Computed values

WC gives TaAg2 (P6_422, hexagonal) a calculated electronic band gap of 0.00 eV.

r2SCAN with HSE06 band edges predicts that Sb on Sn's site in Mg2SnSiP4 (I-4) (in the growth that favours it most) has a charge-state +1 formation energy (E_F at the VB maximum) of -0.20 eV, a charge-state 0 formation energy (E_F at the VB maximum) of 1.49 eV and a charge-state -1 formation energy (E_F at the VB maximum) of 3.59 eV.

DFT-r2SCAN gives BaNiRhSn2 (I-4m2, tetragonal) a spectral position of the reflectivity minimum of 690 nm and a reflectance at the dip minimum of 42 %.

DFT-r2SCAN predicts that Hf2PdPt5 (Pbam, orthorhombic) has an average Hf Bader charge of 1.99 e, an average Pd Bader charge of -0.36 e and an average Pt Bader charge of -0.72 e.

DFT-r2SCAN predicts that Ca2Fe2Si2N (C2/m, monoclinic) has a free-carrier plasma frequency of 1.88 eV, a root-mean-square Fermi velocity of 2.46 ×10⁵ m/s, a product of electrical resistivity ρ and carrier mean free path λ of 36.8 ×10⁻¹⁶ Ω m², a minimum unscreened plasma frequency of 1.64 eV, a maximum plasma energy ħω_p of 2.00 eV and a resistivity–mean free path product along the best axis of 32.8 ×10⁻¹⁶ Ω m².

HSE06 with spin–orbit coupling predicts that Ca3SbAs (Pmmn, orthorhombic) has an intrinsic σ/τ along the a axis at 600 K of 3.4e-05 ×10¹⁸ per Ω m s, an intrinsic σ/τ along the a axis at 900 K of 0.0033 ×10¹⁸ per Ω m s, an intrinsic σ/τ along b at 600 K of 5.2e-05 ×10¹⁸ per Ω m s, an intrinsic σ/τ along b at 900 K of 0.0045 ×10¹⁸ per Ω m s, a σ_c/τ (undoped, 600 K) of 3.1e-05 ×10¹⁸ per Ω m s and a σ_c/τ (undoped, 900 K) of 0.0035 ×10¹⁸ per Ω m s.

optB88-vdW predicts that Au3InBi2 (Cmcm, orthorhombic) has an electronic DOS in a window of about ±0.4 eV centered on the Fermi energy of 0.367 states/eV per atom.

DFT-r2SCAN predicts that amorphous Sn78In14Zn8 oxide (remark: a learned potential made the glass) has a total dielectric constant (electronic + ionic) of 14.7.

DFT-r2SCAN predicts that NbCrP (Pnma, orthorhombic) has an avg. Bader vol. (Nb) of 13.8 Å^3, an avg. Bader vol. (Cr) of 10.5 Å^3 and an avg. Bader vol. (P) of 16.6 Å^3.

DFT-r2SCAN gives Mg3HfPd4 (P4/mmm, tetragonal) a calculated electronic band gap of 0.00 eV.

BEEF-vdW predicts that Al6N2P3As (P3m1) has a formation enthalpy of -0.56 eV per atom.

r2SCAN+rVV10 gives the (10-10) surface of Ce3TiSb5 (P63/mcm) (ending in Ce over Sb) a half the trace of the surface stress tensor (tensile positive) of 0.5 N/m.

r2SCAN with spin–orbit coupling predicts that holes in Mg2Zn3SeS4 (I-4m2) has a Seebeck coefficient (1e+18 cm⁻³ doping, 300 K) of 628 μV/K, a Seebeck coefficient (1e+19 cm⁻³ doping, 300 K) of 431 μV/K, a Seebeck coefficient (1e+20 cm⁻³ doping, 300 K) of 244 μV/K and a Seebeck coefficient (1e+21 cm⁻³ doping, 300 K) of 112 μV/K.

DFT-r2SCAN gives Sc2PtSe (Cmcm) a spectral position of the reflectivity minimum of 420 nm and a reflectance at the dip minimum of 34 %.

PBEsol+DMFT gives TiAlO3 (R-3) (+0.5% biaxial strain in the (0001) plane) a maximum PM-phase persistent d-shell moment of 0.648 Bohr magnetons, a largest instantaneous d-shell magnetic moment of 1.359 Bohr magnetons and a quasiparticle mass renormalization of 2.254.

r2SCAN shifted to the HSE06 gap with spin–orbit coupling predicts that SrBiSe3 (C2/m, monoclinic) has an index of refraction for b-polarized light (589 nm) of 1.84, an index of refraction for a-polarized light (589 nm) of 3.73 and a n(589 nm, E ⊥ ab) of 4.24.

PET-OMat-S (machine-learned potential) gives BaNiLiGa (R3m, rhombohedral) a minimum optical phonon frequency ω_min at the Γ point (imaginary modes negative) of 46.78 1/cm.

r2SCAN+U gives WO2 (P4_2/mnm, tetragonal) a W 5d PDOS at E_F (states/eV/W atom) of 0.11 and an O 2p PDOS at E_F (states/eV/O atom) of 0.019.

r2SCAN+rVV10 gives CuAlTe2(110) with a TaO2(100) overlayer a shortest interfacial contact distance of 1.80 Å and an interfacial dipole shift of 0.308 eV.

r2SCAN+rVV10 predicts that AlCrS3 (Cmc2_1, orthorhombic) (at a temperature of 300 K) has a lattice contribution to the thermal conductivity of 22 W m⁻¹ K⁻¹, an isotope-pure lattice thermal conductivity (LTC) of 23 W m⁻¹ K⁻¹, a phonon thermal conductivity for a grain size of 100 nm of 11 W m⁻¹ K⁻¹, a phonon thermal diffusivity of 12 mm²/s, a ρc_v of 1.83 MJ/(m³ K) and a heat-capacity-weighted phonon–phonon linewidth in per cent of frequency of 0.56.

DFT-r2SCAN predicts that Pt15Sn14S18 (R3, rhombohedral) has a theoretical density of 9.23 g/cm³, an E_hull (compound itself excluded from the hull) of 115 meV atom⁻¹ and a cohesive energy E_c of 4.44 eV per atom.

r2SCAN+rVV10 predicts that CuHg2AlSe4 (I-4, tetragonal) has a theoretical density of 6.75 g/cm³, an E_hull (compound itself excluded from the hull) of 7 meV atom⁻¹ and a cohesive energy E_c of 3.01 eV per atom.

DFT-r2SCAN gives Sr3OsN3 (P6_3/m, hexagonal) an avg. Bader vol. (Sr) of 19.9 Å^3, an avg. Bader vol. (Os) of 22.5 Å^3 and an avg. Bader vol. (N) of 17.2 Å^3.

DFT-r2SCAN gives CaCo9Si4 (I4/mcm, tetragonal) an average Ca Bader charge of 1.42 e, an average Co Bader charge of -0.24 e and an average Si Bader charge of 0.19 e.